Simulation summary

| formula | space group | system | method | remark | result |
|---|---|---|---|---|---|
| monoclinic NaGa2I8 (sodium gallium iodide) | #12 | - | r2SCAN+rVV10 | - | cell volume per atom 40 Å3/atom |
| luzonite Ga3AlAs4 | P-43m | holes | PBEsol on HSE06 bands + SOC | - | highest phonon energy ħω_max 45 meV |
| TlInS2-III | P63/mmc | - | derived from AMSET without the carriers' screening of phonons (r2SCAN's bands fitted to HSE06's, with spin-orbit coupling), and from the phonons' Boltzmann equation (r2SCAN+rVV10) | - | p-type zT_max at 600 K with κ_lat extrapolated from 300 K 0.35 |
| ilmenite SnTiO3 | - | Nb dopant on a Ti site (Nb_{Ti}) | DD-RSH-CAM | - | (+1/0) donor level above the valence band 1.43 eV; (+1/0) donor level below the conduction band 1.08 eV; (0/-1) acceptor level above the valence band 1.86 eV; (0/-1) acceptor level below the conduction band 0.65 eV |
| triclinic CuRb4Ge2O7 | #2 | - | hybrid DFT (HSE06) | - | largest absolute integrated magnetization in any Cu atomic sphere 0.70 μ_B |
| rhombohedral Pb3Be2S5 (lead beryllium sulfide) | #166 | - | rSCAN | - | DOS within ~0.2 eV of E_F 0.067 states/eV per atom |
| tetragonal Ni4FeS4 (nickel iron sulfide) | #121 | (112) surface plane, Fe-terminated, with 4 S beneath | DFT (r2SCAN) | - | E_vac − E_F 4.4 eV |
| tetragonal Zr5SbAs2 | #140 | - | DFT (r2SCAN) | metallic, and in good metals electrons carry most of the heat | K/G 1.66; longitudinal wave speed c_L 5.67 km s⁻¹; transverse elastic wave velocity v_t 3.28 km s⁻¹; average speed of sound 3.64 km s⁻¹; Debye temperature 397 K; minimum lattice thermal conductivity κ_min 0.91 W/m-K |
| AuGaTe2 | P1 | +1% biaxial strain in the (001) plane, other dimensions held | r2SCAN+D3(BJ) | - | ⟨d_NN⟩ 2.579 Å; distance from gold to the closest atom in its first coordination shell 2.509 Å; distance from gold to the furthest atom in its first coordination sphere 3.603 Å |
| (101) tetragonal SnBe2SiP4 surface | #82 | P-terminated, with Be and P beneath, from the bulk band edges | DFT (r2SCAN) | - | surface electron affinity χ 4.4 eV |
| orthorhombic Ta-Ti-Ru compound TaTiRu2 | #51 | (010) biaxial strain, ε = +0.5% | DFT-PBEsol | - | DOS within ~0.2 eV of E_F 0.605 states/eV per atom; strain energy per atom 0.778 meV atom⁻¹; half-trace of the in-plane stress tensor (compression negative) 1.947 GPa |
| amorphous Ga0.7Al0.3O1.5/GaN stack | - | - | r2SCAN with hybrid band edges | a learned potential made the glass; this method failed a lab check: barrier for electrons | electron injection barrier 1.011 eV |